First-principles data

1. Ga2 Na2 S3 Se1 (space group C2): r²SCAN conventional cell volume (16 atoms) 377.7 Å³
2. ScMo5 (space group C2/m): HSE conventional cell volume 192.7 Å³, number of formula units Z 2
3. Bi1 Nb1 Ti2 (space group P4/mmm): MS-B86bl conventional cell volume 75.73 Å³, number of atoms in the cell 4
4. Co1 Cu2 Se3 (space group Pmmn): GGA-PBEsol conventional cell volume 202.2 Å³, number of atoms in the cell 12
5. Cs2 F6 Si1 (space group Fm3̄m): r2SCAN+D3(BJ)-ATM conventional cell volume 689.5 Å³, number of atoms in the cell 36
6. Bi4 Ge1 Se7 (space group P3̄m1): rev-vdW-DF2 conventional cell volume (Z = 1) 334.1 Å³
7. Be2 Cl3 I1 (space group Cm): MACE-MPA-0+D3(BJ) (machine-learned potential) conventional cell volume 318.4 Å³, number of atoms in the cell 12, volume per atom 26.54 Å³
8. PdNiCuSn (space group I-4m2): SevenNet-0 (machine-learned potential) conventional cell volume 116.5 Å³, number of atoms in the cell 8, volume per atom 14.56 Å³
9. K1 N8 Ta2 W4 (space group Pmm2): r²SCAN conventional cell volume 366.9 Å³, number of formula units Z 2, volume per atom 12.23 Å³
10. zinc-blende GaP (space group F-43m): GGA-PBE conventional cell volume (8 atoms) 170.2 Å³
11. In1 N35 Si14 Ta8 W6 (space group P6̄): GGA-PBEsol conventional cell volume 774.4 Å³, number of atoms in the cell 64, volume per atom 12.10 Å³
12. Ag2GaAlO4 (space group I-4): DFT-LDA conventional cell volume 200.5 Å³, number of atoms in the cell 16, volume per atom 12.53 Å³
13. Al1 Fe3 (space group Fm3̄m): GGA-PBE conventional cell volume 188.9 Å³, number of atoms in the cell 16
14. Ge1 N2 Nb4 P1 (space group P6̄m2): r²SCAN conventional cell volume 110.4 Å³, number of formula units Z 1
15. Mg1 O1 (space group Fm3̄m): r2SCAN+D3(BJ) conventional cell volume (Z = 4) 72.76 Å³, volume per atom 9.095 Å³
16. O14 Rh1 Ru3 Tl4 (space group Pmma): r²SCAN conventional cell volume 532.0 Å³, number of atoms in the cell 44